First-principles data

Cu$_{4}$HfY in P4/mmm, #123 was studied in r²SCAN, where its reflectance (λ = 450 nm) equals 47 %, its reflectance (λ = 550 nm) equals 50 %, its reflectance (λ = 633 nm) equals 53 % and its reflectance (λ = 650 nm) equals 52 %.
C on O's site next to interstitial F in monoclinic ZrO2 in P21/c was studied in HSE06 (remark: C_O–F_i(+3) can rearrange into a lower defect; C_O–F_i can rearrange into a lower defect; F_i can rearrange into a lower defect), where its pair binding energy (E$_{F}$ = E$_{v}$ + E$_{g}$/2, positive if bound) equals 2.41 eV.
VF$_{3}$ in R$\bar{3}$c, #167 was studied in HSE06, where its E$_{form}$ equals -3.38 eV per atom. When it is measured, the formation enthalpy is -319 kcal/mol (298 K).
B19 IrW (ε$_{biax}$ = -1.5% in the (100) plane) was studied in r²SCAN (remark: without LO-TO splitting), where its highest Γ-point phonon frequency equals 201 cm^-1.
AuCs$_{3}$Cl$_{2}$ in I4/mmm, #139 was studied in PET-MAD-S 1.6+D3(BJ) (machine-learned potential), where its frequency of the lowest Γ-point optical mode (negative values denote imaginary frequencies) equals 21.41 cm^-1.
In$_{3}$Cu$_{8}$Sc in R3m, #160 was studied in r²SCAN, where its n(In 5p) per atom summed over filled states equals 2.6 and its E$_{F}$-referenced center of mass of the occupied In 5p partial DOS equals -3.63 eV.
Within HSE06, CdSrGeCl$_{6}$ in P4$_{2}$nm, #102 is found to have a calculated E$_{g}$ of 4.11 eV.
Within r²SCAN, Ga7AlAs8 in F-43m (at 300 K) is found to have a frequency ω at which the normalized cumulative κ$_{L}$ reaches 50% of 52 cm^-1 and a frequency ω at which the normalized cumulative κ$_{L}$ reaches 90% of 110 cm^-1.
A (001) slab of MnNaAs in P4/nmm, #129 was studied in r2SCAN+rVV10, where its E$_{vac}$ − E$_{VBM}$ equals 2.49 eV.
Within r2SCAN+rVV10, I$\bar{4}$3m Pd$_{16}$S$_{7}$(110) deposited on Fm$\bar{3}$m TiC(100) is found to have a work of separation of 2.34 J/m² and a shortest distance across the interface of 1.80 Å.
AlScSi in I4$_{1}$md, #109 was studied in PBEsol, where its second-order elastic constant C$_{33}$ equals 166.2 GPa, its second-order elastic constant C$_{44}$ equals 40.41 GPa, its Drude plasma energy ħω_p averaged over directions equals 2.173 eV, its Drude ħω_p (ab-plane component) equals 2.107 eV, its free-carrier plasma energy in the c direction equals 2.299 eV and its product of resistivity and electron mean free path, averaged over directions equals 49.30 10⁻¹⁶ Ω m².
LiCuGa2Te4 in I-4 (temperature: 300, mass of: Li, mass: 107.9) was studied in Boltzmann equation in r2SCAN, with Li's mass set to 107.9, where its coherence fraction κ$_{C}$/(κ$_{P}$ + κ$_{C}$) at room temperature from r2SCAN BTE calculations with one element's mass modified equals 1.66 %, its four-phonon scattering fraction for heat-carrying modes at room temperature from the Boltzmann transport equation with r2SCAN and an altered atomic mass for one element equals 13.0 %, its phonon mean free path at 50% cumulative lattice thermal conductivity at room temperature (BTE, r2SCAN, one element's mass changed) equals 143.5 nm, its κ$_{L}$ along a at room temperature (BTE, r2SCAN, one element's mass modified) equals 4.32 W/m-K, its r2SCAN lattice thermal conductivity κ$_{lat}$ in the b direction at room temperature from the Boltzmann transport equation with one element's mass altered equals 4.32 W/m-K and its lattice thermal conductivity along the c axis at room temperature (BTE, r2SCAN, one element's mass modified) equals 4.55 W/m-K.
Within r2SCAN+rVV10, C$_{12}$H$_{24}$MnN$_{6}$O$_{8}$ in P$\bar{1}$, #2 is found to have a ΔE$_{hull}$ of 132 meV/atom, a cohesive energy per atom of 4.51 eV per atom and a mass density of 1.59 g/cm^3.
MoV$_{2}$Ti in P4/mmm, #123 was studied in r²SCAN, where its reflectance (λ = 450 nm) equals 54 %, its reflectance (λ = 550 nm) equals 56 %, its reflectance (λ = 633 nm) equals 58 % and its reflectance (λ = 650 nm) equals 58 %.
HfSrGe$_{2}$O$_{7}$ in C2, #5 (T = 300 K) was studied in r²SCAN, where its median speed of the phonons responsible for heat conduction along the hardest heat-flow direction equals 2.1 km s⁻¹ and its median relaxation time of heat-carrying phonons along the lowest-κ direction equals 6.1 ps.
SnFeCe$_{3}$ in Pm$\bar{3}$m, #221 was studied in MVS, where its magnetization M equals 0.45 μB/atom.